crystal  functional  remark  static permittivity of the film's bulk crystal along the normal  electronic permittivity of the film's bulk crystal along the normal
BN(110) [F-43m] on Ti(0001) [P6_3/mmc]  r²SCAN+rVV10  this method missed its lab check  6.94  4.47
LaAlO3(110) [Pm-3m] on ZrN(100) [Fm-3m]  r²SCAN+rVV10  this method missed its lab check  29.5  4.48
AlGaN2(100) [Pmc2_1] on TiAl(101) [P4/mmm]  r²SCAN+rVV10  this method missed its lab check  8.63  4.74